Simulation summary

| Compound | Symmetry | System | Theory | Result |
|---|---|---|---|---|
| orthorhombic Ga5Ag4Mg2 | #71 | - | r²SCAN | lightness in the CIE L*a*b* color space 90; colour parameter a* -1; CIELAB b* 0.00; CIE 1976 a,b chroma 1 |
| orthorhombic Cu5SrP3 | #63 | - | r²SCAN | shortest Cu–P bond length 2.29 Å; shortest Sr–P bond length 3.11 Å |
| monoclinic AuGeAs | #5 | S_As, at the defect's most favorable μ limit | r2SCAN with HSE06 band edges | defect formation energy at mid-gap 0.51 eV |
| orthorhombic Al9Ga4Sc11 | #65 | - | r²SCAN | V/N 18.9 Å³/atom |